| Compound | Space group | Method | Remark | Result |
|---|---|---|---|---|
| GdNbV4 | P-3m1 | PBE+U | - | cell volume (Z = 2) 203.4 Å³ |
| Bi3Sb2Se | Immm | hybrid DFT (HSE06) | - | volume of the conventional unit cell (Z = 2) 364.6 Å³; volume per atom 30.38 Å³ |
| IrPtCoAl3 | P4mm | MACE-MPA-0 (machine-learned potential) | doubtful: it relaxed to a cell whose proportions differ from the given one's by over 8% | unit-cell volume (6 atoms) 79.66 Å³ |
| intermetallic Re$_2$CoSn$_3$ | Cmmm | vdW-DF-C09 | - | volume of the conventional unit cell (12 atoms) 232.0 Å³ |
| indium gallium aluminum antimonide (InGaAlSb$_3$) | Cc | MACE-MPA-0 (machine-learned potential) | - | conventional cell volume (24 atoms) 761.8 Å³; volume per atom 31.74 Å³ |
| Pd3Nb2S8 | P-3m1 | r2SCAN+D3(BJ) | - | unit cell volume (Z = 1) 310.2 Å³; volume per atom 23.86 Å³ |
| titanium vanadium oxide (TiVO$_4$) | Cmc2$_1$ | r2SCAN+rVV10 | - | unit cell volume (48 atoms) 556.8 Å³; volume per atom 11.60 Å³ |
| intermetallic CsNaAu$_2$ | Pnma | DFT (r2SCAN) | - | cell volume (16 atoms) 515.4 Å³; volume per atom 32.21 Å³ |